Calculated properties

Q: What does r2SCAN give for rhombohedral Np3MgRb2O12 (R-3m)?
A: The magnetic moment is 0.06 μ_B/atom.